Computed values

[r2SCAN] Sb substituting for As at the In0.5Al0.5As/In0.5Ga0.5As(001) heterointerface, impurity sheet density 1.44×10¹⁴ cm⁻²: interfacial segregation energy relative to bulk In0.5Ga0.5As = 0.00 eV, interfacial segregation energy relative to bulk In0.5Al0.5As = -0.14 eV, impurity transfer energy from bulk In0.5Ga0.5As to bulk In0.5Al0.5As = 0.14 eV, change in band lineup (In0.5Al0.5As minus In0.5Ga0.5As) = 0.00 eV
[HSE06] C substituting for N at the In0.25Ga0.75N/GaN(0001) heterointerface, impurity sheet density 2.85×10¹⁴ cm⁻²: interfacial segregation energy relative to bulk GaN = -0.17 eV, interfacial segregation energy relative to bulk In0.25Ga0.75N = -0.03 eV, impurity transfer energy from bulk GaN to bulk In0.25Ga0.75N = -0.15 eV
[HSE06] S in place of As or P at the interface of In0.5Al0.5As on InP(001), 1.43×10¹⁴ per cm²: interfacial segregation energy relative to bulk InP = 0.00 eV, interfacial segregation energy relative to bulk In0.5Al0.5As = -0.06 eV, impurity transfer energy from bulk InP to bulk In0.5Al0.5As = 0.06 eV
[HSE06] Se-doped type-B NiSi2/Si(111) interface (Se on Si site), impurity sheet density 1.95×10¹⁴ cm⁻² (remark: an idealized interface; the same calculation in r2SCAN failed its lab check): dopant segregation energy (interface minus Si bulk) = -1.23 eV, interfacial segregation energy relative to bulk NiSi2 = -1.31 eV, transfer energy from bulk Si to bulk NiSi2 = 0.08 eV, electron Schottky barrier height shift, doped minus undoped = -0.50 eV
[r2SCAN] substitutional B on the Si site at the CoSi2(001)/Si(001) interface with half an atomic plane of Co, impurity sheet density 0.84×10¹⁴ cm⁻² (remark: another sort of site lies lower; the contact is strongly strained; an idealized interface; this method failed its lab check): dopant segregation energy (interface minus Si bulk) = -0.22 eV, interfacial segregation energy relative to bulk CoSi2 = -1.28 eV
[r2SCAN] As-doped NiSi(212)/Si(001) interface (As on Si site), impurity sheet density 1.69×10¹⁴ cm⁻² (remark: a nearly equal site gives another shift; the contact is strongly strained; the reference site may not be converged; an idealized interface; this method failed its lab check): dopant segregation energy (interface minus Si bulk) = -0.70 eV, interfacial segregation energy relative to bulk NiSi = -0.88 eV, transfer energy from bulk Si to bulk NiSi = 0.18 eV
[r2SCAN] B_Si at the Ag(111)/Si(111) interface, impurity sheet density 1.95×10¹⁴ cm⁻² (remark: a nearly equal site gives another shift; an idealized interface; this method failed its lab check): dopant segregation energy (interface minus Si bulk) = -0.25 eV, electron Schottky barrier height shift, doped minus undoped = -0.08 eV
[r2SCAN] GeO2/Ge(001) heterojunction with As replacing an interfacial Ge atom, impurity sheet density 1.55×10¹⁴ cm⁻² (remark: a nearly equal site gives another shift; an idealized interface; this method failed its lab check): dopant segregation energy (interface minus Ge bulk) = -0.07 eV
[r2SCAN] P in place of Si at the interface of Ti(0001) on 4H-SiC(0001), 0.76×10¹⁴ per cm² (remark: the reference site may not be converged; an idealized interface; this method failed its lab check on Si and Ge): energy change on moving the dopant from bulk 4H-SiC to the interface = -1.45 eV
[r2SCAN] As in place of Si at the interface of Er3Si5(0001) on Si(111), 1.3×10¹⁴ per cm² (remark: a lone dopant may differ; an idealized interface; this method failed its lab check): dopant segregation energy (interface minus Si bulk) = -0.79 eV, interfacial segregation energy relative to bulk Er3Si5 = 0.57 eV, transfer energy from bulk Si to bulk Er3Si5 = -1.37 eV, electron Schottky barrier height shift, doped minus undoped = 0.00 eV